{"compound": "Ga2SBr2", "space_group": "P21/m", "method": "r²SCAN+rVV10", "occupied Br 4p band center relative to the valence band maximum [eV]": -2.64}
{"compound": "chalcopyrite SnMgAs2", "method": "r²SCAN+rVV10", "occupied As 4p band center relative to the valence band maximum [eV]": -2.08}
{"compound": "Ga2ZnBr8", "space_group": "C2/m", "method": "r²SCAN+rVV10", "occupied Br 4p band center relative to the valence band maximum [eV]": -1.53}
{"compound": "NaLaTeS", "space_group": "R-3m", "method": "r²SCAN+rVV10", "occupied Te 5p band center relative to the valence band maximum [eV]": -1.01, "S 3p orbital occupancy per atom": 4.7, "occupied S 3p band center relative to the valence band maximum [eV]": -1.93}
{"compound": "ScAgBaS3", "space_group": "P21/m", "method": "r2SCAN meta-GGA", "occupied S 3p band center relative to the valence band maximum [eV]": -2.58}
{"compound": "Rb3TlBi2Se6", "space_group": "C2/m", "method": "r²SCAN+rVV10", "occupied Bi 6s band center relative to the valence band maximum [eV]": -9.66, "Bi 6p orbital occupancy per atom": 2.2, "Se 4p orbital occupancy per atom": 4.8, "occupied Se 4p band center relative to the valence band maximum [eV]": -1.47}
{"compound": "NpZn2RbCl8", "space_group": "R-3", "method": "r²SCAN+U", "occupied Np 5f band center relative to the valence band maximum [eV]": -0.26, "Cl 3p orbital occupancy per atom": 5.6, "occupied Cl 3p band center relative to the valence band maximum [eV]": -2.76}
{"compound": "Cr2Tl2GeS6", "space_group": "C2/m", "method": "r2SCAN meta-GGA", "occupied Ge 4s band center relative to the valence band maximum [eV]": -9.43, "Ge 4p orbital occupancy per atom": 2.2, "S 3p orbital occupancy per atom": 4.6, "occupied S 3p band center relative to the valence band maximum [eV]": -2.84}